1. TiVMn2 (space group P4/mmm): DFT (r2SCAN) wavelength (dip in reflectance) 480 nm, reflectance (dip in reflectance) 47 %
2. TcO3F (space group P21/c), holes: HSE06+SOC (remark: The holes are so heavy that they may hop rather than move in bands, which the calculation assumes) highest power factor over relaxation time (300 K) 14 ×10¹⁰ W/(m K² s)
3. intermetallic Cu4Ru2NiAl9 (space group P4mm): DFT (r2SCAN) bulk modulus 148 GPa
4. intermetallic CoAg4Al3 (space group R3m), neutral Co vacancy, 32 atoms per supercell, pure elements as reference: DFT (r2SCAN) (remark: doubtful: it includes the strain energy of another functional's geometry) formation energy 1.28 eV
5. strontium niobium vanadium oxide (SrNbV2O8) (space group P-3m1): hybrid DFT (HSE06) sizes of the largest moments within atomic spheres (V) 0.24 μB, sizes of the largest moments within atomic spheres (Nb) 0.23 μB
6. Cs8H5F3 (space group R-3m): r2SCAN+rVV10 electron mass (in the ab plane) 0.67 m_e, electron mass (along c) 0.72 m_e
7. Cd0.375Mg0.625S0.0625Te0.9375–CdxMg1−xTe (x = 0.125) heterointerface, pseudomorphic on CdTe(001): HSE06+SOC electron barrier from the first layer into the second 0.315 eV, hole barrier from the first layer into the second 0.174 eV, calculated first layer's gap 2.151 eV, calculated second layer's gap 2.640 eV
8. rubidium niobium bromide (Rb3Nb2Br9) (space group P63/mmc): r2SCAN+rVV10 hole mass (in the ab plane) 2.1 m_e
9. silver zinc vanadium oxide (AgZnVO4) (space group I-4), Co incorporated on the Zn sublattice: r2SCAN with HSE06 band edges (remark: further charges may be stable) transition level above valence band (+2/+1) 0.26 eV, transition level below conduction band (+2/+1) 3.50 eV, transition level above valence band (+1/0) 1.26 eV, transition level below conduction band (+1/0) 2.50 eV
10. titanium gold antimonide (Ti5AuSb3) (space group P63/mcm): DFT (r2SCAN) field gradient Vzz (Sb) 4.46 ×10²¹ V/m², quadrupole coupling size (Sb) 58.5 MHz, highest NQR line (Sb) 17.5 MHz
11. hexagonal boron nitride (space group P63/mmc), Si_i migration, q=0, unpaired electrons: 2: hybrid DFT (HSE06) migration barrier (within the (0 0 1) plane) 0.17 eV
12. CuSbP2O8 (space group P21/m): r2SCAN shifted to the HSE06 gap onset of direct absorption at 10 per μm 1.06 eV
13. La3Rh2InGa2 (space group Amm2): DFT (LDA) density of states within about 0.2 eV of the Fermi level 0.824 states/eV per atom
14. CdHg2S3 (space group Cc): Stillinger-Weber (force field) (remark: without LO-TO splitting) highest zone-center phonon 362 cm-1
15. SnSi3 (space group P-4m2), -3% uniaxial strain along [100]: DFT-PBEsol volume 22.8 Å³/atom
16. calcium indium arsenide (CaIn2As2) (space group R-3m): r2SCAN+SOC (remark: The undoped crystal's own electrons and holes change the coefficient by 10 μV/K or more up to 10¹⁸ per cm³ at 600 K and up to 10¹⁹ at 900 K, and the second set's often at heavier doping and lower temperature too. Those values hang on the gap, and on giving electrons and holes the same relaxation time. r2SCAN usually makes a gap too narrow. HSE06 gives these bands a gap of 0.44 eV) undoped conductivity over relaxation time (a, 300 K) 0.0012 ×10¹⁸ per Ω m s, undoped conductivity over relaxation time (a, 600 K) 0.064 ×10¹⁸ per Ω m s, undoped conductivity over relaxation time (a, 900 K) 0.35 ×10¹⁸ per Ω m s, undoped conductivity over relaxation time (c, 900 K) 1.2 ×10¹⁸ per Ω m s